DFT results

GGA-PBEsol run on Sr₂MgAl₃ (Cm) finished: elastic Debye temperature = 332.9 K
GGA-PBEsol run on Cu₂NiIn (P4/mmm) finished: elastic Debye temperature = 329.5 K
GGA-PBEsol run on BiGaO₂S (P4mm) finished: elastic Debye temperature = 330.8 K
r²SCAN run on Ag2CdSnSTe3 (Cc) finished: elastic Debye temperature = 161.7 K
MACE-MPA-0+D3(BJ) (machine-learned potential) run on BaPbZr2O6 (Imm2) finished: elastic Debye temperature = 402.9 K
GFN1-xTB (tight binding) run on Cu₂ZnI₄ (I4̄2m) finished: elastic Debye temperature = 157.5 K
GFN1-xTB (tight binding) run on Al₆PAs₅ (C222) finished: elastic Debye temperature = 339.3 K